Computed values

Crystal; Symmetry; Functional; Result
KNaMgTe2; I-4m2; PET-OMat-S (machine-learned potential); "volume of the unit cell (Z = 2) 348.9 Å³; volume per atom 34.89 Å³"
TaRu3AlZn; I4/mmm; MACE-MPA-0 (machine-learned potential); "volume of the unit cell 350.1 Å³; number of formula units Z 4; volume per atom 14.59 Å³"